Crystal & Space group & Method & Computed smallest direct gap [eV] & measured \\
\hline
rhombohedral Zr$_2$BiKO$_6$ & R3 & HSE06 & 4.83 & - \\
monoclinic TlBiAs$_2$O$_8$ & C2 & HSE06 & 3.68 & - \\
tetragonal CaB$_2$C$_2$ & I4/mcm & r2SCAN+rVV10 & 1.02 & - \\
trigonal lithium hexafluoroplatinate(IV) (Li$_2$PtF$_6$) & P$\bar{3}$1m & HSE06 & 4.92 & - \\
tetragonal beryllium azide (Be(N$_3$)$_2$) & P$\bar{4}$m2 & r2SCAN+rVV10 & 3.71 & - \\
monoclinic potassium amide (KNH$_2$) & P2$_1$/m & HSE06 & 3.58 & - \\
cubic thallium chloride (TlCl) & Fm$\bar{3}$m & HSE06 & 3.16 & TlCl (Pm-3m): smallest direct gap = 3.42 eV \\
orthorhombic Cu$_2$SiSe$_3$ & Imm2 & HSE06 & 0.57 & - \\